Calculated properties

According to DFT-r2SCAN, CuMg30ZnO32 (P4/mmm, tetragonal) has a density-of-states mass of conduction electrons of 11 m_0, an effective density of states in the conduction band at room temperature of 9e+20 cm^-3, an energy separation to the next conduction band of the same spin of 3.04 eV, a spin splitting between the conduction band edges of 3.05 eV, a hole effective mass of 45 m_0 and a DOS effective mass m*_DOS (holes) of 7.7 m_0.